Formula  Space group  Functional  Result
orthorhombic Gd3GeSi  Cmmm  PBE+U  unit-cell volume (Z = 4) 499.6 Å³
tetragonal Al5P4Sb  I-4  PET-OMAD-S (machine-learned potential)  unit cell volume 437.7 Å³; number of formula units Z 2
MnPt3  I4/mmm  DFT (r2SCAN)  volume of the conventional unit cell (16 atoms) 240.2 Å³; volume per atom 15.01 Å³
monoclinic Cu2B2STe2Se  C2  DFT (r2SCAN)  volume of the unit cell 294.5 Å³; number of formula units Z 2; volume per atom 18.41 Å³
rhombohedral BaAgCuSi  R3m  DFT (PBEsol)  conventional cell volume (hexagonal axes) 269.6 Å³; number of atoms in the cell 12
tetragonal Sr4ZnO5  I4  MACE-MPA-0 (machine-learned potential)  volume of the conventional unit cell (Z = 2) 326.1 Å³
tetragonal La2MgZnN  P4/mmm  DFT (PBEsol)  unit cell volume (Z = 1) 109.5 Å³; volume per atom 21.91 Å³
cubic TiNbAl2  Fm-3m  r2SCAN+rVV10  volume of the unit cell 260.3 Å³; number of atoms in the cell 16; volume per atom 16.27 Å³
trigonal LaGa3O3  P-3m1  DFT (r2SCAN)  volume of the unit cell (Z = 2) 254.7 Å³
rhombohedral LaAuO2  R-3m  DFT (r2SCAN)  cell volume (hexagonal axes, Z = 3) 232.7 Å³; volume per atom 19.39 Å³
orthorhombic Cs3RbOCl2  Immm  DFT (r2SCAN)  cell volume V (14 atoms) 545.0 Å³
trigonal Mn7Al2  P-3m1  PET-OMat-S (machine-learned potential)  unit cell volume 104.7 Å³; number of atoms in the cell 9; volume per atom 11.64 Å³
tetragonal Zn2SnSiN4  I-4  r2SCAN+D3(BJ)  volume of the conventional unit cell 186.2 Å³; number of formula units Z 2
orthorhombic LuGaPb  Imma  MACE-MPA-0 (machine-learned potential)  volume of the unit cell (Z = 4) 303.1 Å³; volume per atom 25.26 Å³
rhombohedral GeAs2Te4  R-3m  r2SCAN+rVV10  unit cell volume (hexagonal axes, Z = 3) 577.3 Å³
Rb2NaIrF6  Fm-3m  DFT (r2SCAN)  cell volume V (Z = 4) 615.2 Å³